Computed values

DyCo(CN)6·4H2O [Cmcm, no. 63]
functional: r²SCAN+rVV10
stiffness matrix element C11: 69.1 GPa
stiffness matrix element C12: 28.3 GPa
stiffness matrix element C13: 40.9 GPa
stiffness matrix element C22: 53.2 GPa
stiffness matrix element C23: 35.7 GPa
stiffness matrix element C33: 67.3 GPa

SiAs [Cmc21]
functional: r²SCAN+rVV10
stiffness matrix element C11: 148 GPa
stiffness matrix element C12: 22.9 GPa
stiffness matrix element C13: 10.4 GPa
stiffness matrix element C22: 113 GPa
stiffness matrix element C23: 14.9 GPa
stiffness matrix element C33: 26.6 GPa

gadolinium cobalt iodide (Gd7CoI12) [P1, no. 1]
functional: r²SCAN+rVV10
stiffness matrix element C44: 15.5 GPa
stiffness matrix element C55: 13.3 GPa
stiffness matrix element C66: 13.1 GPa
stiffness matrix element C14: 1.3 GPa
stiffness matrix element C15: 0.0 GPa
stiffness matrix element C16: -1.5 GPa

Sc2CuGa3 intermetallic [Pmm2, no. 25]
functional: DFT-r2SCAN
stiffness matrix element C44: 74.6 GPa
stiffness matrix element C55: 72.0 GPa
stiffness matrix element C66: 72.2 GPa

calcium magnesium antimonide (CaMgSb) [I4/mmm, no. 139]
functional: r²SCAN+rVV10
stiffness matrix element C11: 90.3 GPa
stiffness matrix element C12: 38.2 GPa
stiffness matrix element C13: 17.3 GPa
stiffness matrix element C33: 103 GPa
stiffness matrix element C44: 27.6 GPa
stiffness matrix element C66: 48.0 GPa

Mn3TeO8 [P1]
functional: r²SCAN+U
stiffness matrix element C24: -29.1 GPa
stiffness matrix element C25: -10.2 GPa
stiffness matrix element C26: -27.4 GPa
stiffness matrix element C34: -1.6 GPa
stiffness matrix element C35: -16.1 GPa
stiffness matrix element C36: -4.9 GPa

SSe5Y6 [C2/m, no. 12]
functional: DFT-r2SCAN
stiffness matrix element C11: 134 GPa
stiffness matrix element C12: 46.0 GPa
stiffness matrix element C13: 61.6 GPa
stiffness matrix element C22: 132 GPa
stiffness matrix element C23: 61.8 GPa
stiffness matrix element C33: 117 GPa

BaPd6Ga4 intermetallic [P-6m2, no. 187]
functional: DFT-r2SCAN
stiffness matrix element C11: 172 GPa
stiffness matrix element C12: 94.5 GPa
stiffness matrix element C13: 97.0 GPa
stiffness matrix element C33: 164 GPa
stiffness matrix element C44: 41.7 GPa

ordered LaPd2Sn0.5Ge1.5 [P-4m2, no. 115]
functional: DFT-r2SCAN
stiffness matrix element C11: 161 GPa
stiffness matrix element C12: 66.6 GPa
stiffness matrix element C13: 102 GPa
stiffness matrix element C33: 145 GPa
stiffness matrix element C44: 45.0 GPa
stiffness matrix element C66: 27.9 GPa

BaAg4Al6 intermetallic [P-6m2, no. 187]
functional: DFT-r2SCAN
stiffness matrix element C11: 123 GPa
stiffness matrix element C12: 60.9 GPa
stiffness matrix element C13: 50.9 GPa
stiffness matrix element C33: 126 GPa
stiffness matrix element C44: 43.0 GPa

MgSi16O32 [P2/m]
functional: DFT-r2SCAN
stiffness matrix element C44: 35.6 GPa
stiffness matrix element C55: 41.6 GPa
stiffness matrix element C66: 34.9 GPa
stiffness matrix element C15: -2.1 GPa
stiffness matrix element C25: 2.0 GPa
stiffness matrix element C35: -3.7 GPa

NbTe4 [P4/ncc]
functional: r²SCAN+rVV10
stiffness matrix element C11: 85.5 GPa
stiffness matrix element C12: 27.7 GPa
stiffness matrix element C13: 12.4 GPa
stiffness matrix element C33: 103 GPa
stiffness matrix element C44: 14.8 GPa
stiffness matrix element C66: 38.3 GPa

brownmillerite Fe2O5Sr2 [Ima2, no. 46]
functional: r²SCAN+U
stiffness matrix element C44: 51.8 GPa
stiffness matrix element C55: 62.6 GPa
stiffness matrix element C66: 67.6 GPa

CaYRhGe2 [C2/m]
functional: DFT-r2SCAN
stiffness matrix element C44: 55.7 GPa
stiffness matrix element C55: 51.7 GPa
stiffness matrix element C66: 60.1 GPa
stiffness matrix element C15: -6.6 GPa
stiffness matrix element C25: 1.2 GPa
stiffness matrix element C35: 3.7 GPa

SrPd4Au8 intermetallic [I4/mmm, no. 139]
functional: DFT-r2SCAN
stiffness matrix element C11: 214 GPa
stiffness matrix element C12: 80.7 GPa
stiffness matrix element C13: 105 GPa
stiffness matrix element C33: 149 GPa
stiffness matrix element C44: 34.4 GPa
stiffness matrix element C66: 15.1 GPa

Fe3Ni2Pt2 intermetallic [C2/m, no. 12]
functional: DFT-r2SCAN
stiffness matrix element C46: 10.4 GPa

calcium platinum iridium nitride (Ca2PtIrN2) [Pmmm, no. 47]
functional: DFT-r2SCAN
stiffness matrix element C11: 460 GPa
stiffness matrix element C12: 73.7 GPa
stiffness matrix element C13: 40.7 GPa
stiffness matrix element C22: 370 GPa
stiffness matrix element C23: 53.5 GPa
stiffness matrix element C33: 123 GPa

yttrium indium oxide (Y5In2O2) [Imma, no. 74]
functional: DFT-r2SCAN
stiffness matrix element C44: 31.1 GPa
stiffness matrix element C55: 29.8 GPa
stiffness matrix element C66: 45.0 GPa

ordered HfGe0.5Si0.5 [Amm2, no. 38]
functional: DFT-r2SCAN
stiffness matrix element C11: 238 GPa
stiffness matrix element C12: 131 GPa
stiffness matrix element C13: 75.5 GPa
stiffness matrix element C22: 233 GPa
stiffness matrix element C23: 70.9 GPa
stiffness matrix element C33: 328 GPa

barium scandium aluminum sulfide (Ba2ScAlS5) [Cmc21, no. 36]
functional: r²SCAN+rVV10
stiffness matrix element C44: 20.4 GPa
stiffness matrix element C55: 41.0 GPa
stiffness matrix element C66: 33.9 GPa

Sr6CuZn5 intermetallic [Cmmm, no. 65]
functional: DFT-r2SCAN
stiffness matrix element C44: 19.5 GPa
stiffness matrix element C55: 19.4 GPa
stiffness matrix element C66: 16.4 GPa

C11H4O3S2 [P21, no. 4]
functional: r²SCAN+rVV10
stiffness matrix element C44: 11.5 GPa
stiffness matrix element C55: 6.4 GPa
stiffness matrix element C66: 7.6 GPa
stiffness matrix element C15: -1.3 GPa
stiffness matrix element C25: -2.5 GPa
stiffness matrix element C35: -4.0 GPa

La2AgZn intermetallic [P4/mmm, no. 123]
functional: DFT-r2SCAN
stiffness matrix element C11: 74.0 GPa
stiffness matrix element C12: 42.4 GPa
stiffness matrix element C13: 41.7 GPa
stiffness matrix element C33: 57.1 GPa
stiffness matrix element C44: 28.7 GPa
stiffness matrix element C66: 30.2 GPa

lithium cobalt(II) phosphate [Pnma, no. 62]
functional: r²SCAN+U
stiffness matrix element C11: 161 GPa
stiffness matrix element C12: 73.9 GPa
stiffness matrix element C13: 62.3 GPa
stiffness matrix element C22: 192 GPa
stiffness matrix element C23: 49.7 GPa
stiffness matrix element C33: 205 GPa